Computed values

Crystal  Space group  Case  Method  Result
(210)-oriented TiAlLaSrO6 surface  F-43m  -  r2SCAN  surface energy γ 1.71 J/m2
FeSb2O4  P4_2/m  -  r2SCAN+U  electron density-of-states effective mass 2.9 m_e; 300 K effective density of conduction-band states N_C 1.3e+20 cm^-3; energy separation to the next conduction band of the same spin 0.25 eV; valence band DOS mass 18 m_e; effective density of states at the valence band edge at room temperature 1.9e+21 cm^-3; ΔE to next VB (same spin) 0.00 eV
Zn2MgO3  Cc  electron transport  HSE06 with spin–orbit coupling  Seebeck coefficient α for a doping density of 1e+18/cm³ at 900 K -482 uV/K; Seebeck coefficient α for a doping density of 1e+19/cm³ at 900 K -287 uV/K; Seebeck coefficient α for a doping density of 1e+20/cm³ at 900 K -118 uV/K
Ni4PdCo2Pt  Pmmm  +1% uniaxial strain along [100]  PET-OMat-S (machine-learned potential)  atomic volume 12.1 Å³/atom
CrCuAl2  P4/mmm  -  r2SCAN  V_zz(Cr) -0.80 ×10²¹ V/m²; quadrupole asymmetry parameter for chromium 0.00; size of the Cr NMR quadrupolar coupling C_Q 2.89 MHz; Cr NQR frequency ν_NQR (highest line) 1.45 MHz; V_zz(Cu) 4.98 ×10²¹ V/m²; quadrupole asymmetry parameter for copper 0.00
Ru  Pm-3n  -  PBEsol  density of states within about 0.2 eV of the Fermi energy 1.333 states/eV per atom
full-Heusler Mn2TiGe  -  -  PBEsol  atomic volume 12.2 Å³/atom
NpLi4O5  I4/m  -  r2SCAN  electron effective mass in the ab plane 20 m_e; electron m* (∥ c) 2.1 m_e